{"formula": "Cr5B3", "sg": "I4/mcm", "xc": "vdW-DF2", "magnetic moment [μB/formula unit]": 0.00}
{"formula": "CoIr2Sc", "sg": "P4/mmm", "xc": "DFT-PBEsol", "remark": "another spin order may be lower", "net magnetic moment [μB per formula unit]": 0.65}
{"formula": "CoCl2", "sg": "Fm-3m", "xc": "DFT (LDA)", "remark": "not the ground state", "magnetic moment [μB/formula unit]": 3.0}
{"formula": "VOSe", "sg": "Pmn2_1", "xc": "r²SCAN+rVV10", "remark": "another spin order may be lower", "magnetic moment per formula unit [μB]": 1.38}
{"formula": "NiMo5Ta6", "sg": "Immm", "xc": "DFT (r2SCAN)", "net magnetic moment [μB per formula unit]": 0.00}
{"formula": "CrNb3Sb8", "sg": "Pm", "xc": "DFT (r2SCAN)", "total magnetic moment [μB per formula unit]": 0.00}
{"formula": "In3WMo2O12", "sg": "C2/m", "xc": "DFT-PBEsol", "remark": "another spin order may be lower", "net magnetic moment [μB per formula unit]": 1.00}
{"formula": "BaCaVO9P2", "sg": "P2_1/c", "xc": "r²SCAN+U", "remark": "the magnetic order is undecided", "total magnetic moment [μB per formula unit]": 1.00}
{"formula": "WNiMg2O6", "sg": "R3", "xc": "r²SCAN+U+rVV10", "total spin moment [μB/formula unit]": 0.00}
{"formula": "Y2AsS", "sg": "R-3m", "xc": "DFT (r2SCAN)", "total magnetic moment [μB/formula unit]": 0.00}
{"formula": "ZnLiAsO4", "sg": "Imma", "xc": "DFT (r2SCAN)", "magnetic moment [μB/formula unit]": 0.00}
{"formula": "TiBr2Cl", "sg": "Amm2", "xc": "r²SCAN+U+rVV10", "net magnetic moment [μB per formula unit]": 0.00}